DFT results

We ran perturbation theory (r²SCAN) on NaInBiSb3 (space group Pnma) (temperature: 600, bands: hse06, carriers: electrons, doping: 19) and found that its ε_∞ (AMSET input) is 14.0.
When RuInGa2 (space group P21/c, No. 14) (temperature: 300, bands: hse06, carriers: holes, doping: 19) is calculated with perturbation theory (r²SCAN), the ε_∞ (AMSET input) is 19.1.
We ran perturbation theory (r²SCAN) on BaAgCuSiTe4 (space group I-4, No. 82) (temperature: 600, bands: hse06, carriers: holes, doping: 19) and found that its ε_∞ (AMSET input) is 8.8.
We ran perturbation theory (r²SCAN) on NaMgAs (space group P4/nmm, No. 129) (temperature: 900, bands: hse06, carriers: holes, doping: 19) and found that its ε_∞ (AMSET input) is 6.6.
When ordered InSe0.75S0.25 (space group Cm, No. 8) (temperature: 900, bands: hse06, carriers: electrons, doping: 19) is calculated with perturbation theory (r²SCAN), the ε_∞ (AMSET input) is 7.0.